Calculated properties

With PBEsol+DMFT at 600 K with a fixed double counting, paramagnetic, we obtain for rhombohedral Ni3BeSi4 [No. 166] (double counting: fixed, bands: pbesol, kelvin: 600) a paramagnetic DMFT band gap of 0.0 eV, an effective mass enhancement from dynamical mean-field theory of 1.09, a DMFT Sommerfeld coefficient C_el/T per formula unit of 3.7 mJ/(mol K²), a largest long-lived local moment of the paramagnet along a single axis from dynamical mean-field theory of 0.04 μB and a largest equal-time local moment along one axis in DMFT of 0.98 μB. Calculations on tetragonal Ti8Co2CuC8 [No. 139] (double counting: fixed, bands: r2scan, kelvin: 600) with r2SCAN+DMFT at 600 K with a fixed double counting, paramagnetic yield a paramagnetic DMFT band gap of 0.0 eV. Calculations on YFeCo3B [P6/mmm] with PBEsol+DMFT at 600 K with a fixed double counting, paramagnetic yield a paramagnetic DMFT band gap of 0.0 eV, a largest equal-time local moment along one axis in DMFT of 2.55 μB and a largest long-lived local moment of the paramagnet along a single axis from dynamical mean-field theory of 2.20 μB.